Simulation summary

SrAuZn2Ga (Imm2); r2SCAN meta-GGA; electronic density of states at the Fermi level N(EF): 0.49 per eV per atom